Crystal & Space group & Functional & Result \\
\hline
orthorhombic zinc tetraborate & Cmcm & r²SCAN & rigidity modulus 137 GPa; Young's modulus 346 GPa \\
Pt$_{7}$Ga$_{2}$Sn & No. 139 & r²SCAN & rigidity modulus 58.5 GPa; Young's modulus 160 GPa; ν 0.37; mass per unit volume 16.5 g/cm³; bulk modulus of elasticity 201 GPa; universal elastic anisotropy index 0.23 \\
Li$_{2}$CdO$_{2}$ & No. 164 & r²SCAN & rigidity modulus 56 GPa; Young's modulus 143 GPa \\
Hg$_{2}$CdS$_{3}$ & No. 9 & r²SCAN+rVV10 & rigidity modulus 14.1 GPa; Young's modulus 39.3 GPa; ν 0.40; mass per unit volume 6.64 g/cm³; bulk modulus of elasticity 62.3 GPa; universal elastic anisotropy index 1.6 \\
Rb3InBi2 & Ibam & r²SCAN & rigidity modulus 6 GPa; Young's modulus 15 GPa \\
CaMgAg$_{4}$In$_{2}$ & No. 166 & r²SCAN & rigidity modulus 16.3 GPa; Young's modulus 45.0 GPa; ν 0.38; mass per unit volume 7.44 g/cm³; bulk modulus of elasticity 60.0 GPa; universal elastic anisotropy index 7.2 \\
Sb2Se5 & P21 & r²SCAN+rVV10 & rigidity modulus 10 GPa; Young's modulus 22 GPa \\
CmSi$_{2}$ & No. 141 & r²SCAN & rigidity modulus 38.6 GPa; Young's modulus 101 GPa; ν 0.31; mass per unit volume 8.66 g/cm³; bulk modulus of elasticity 86.7 GPa; universal elastic anisotropy index 0.50 \\